We ran DFT (PBE) on Ru₂RhAl₃ (#164) and found that its cell volume is 81.06 Å³ and its number of formula units Z is 1.
When Ta₄W₁₈AsP (#99) is calculated with r2SCAN meta-GGA, the cell volume is 384.7 Å³, the number of formula units Z is 1 and the volume per atom is 16.03 Å³.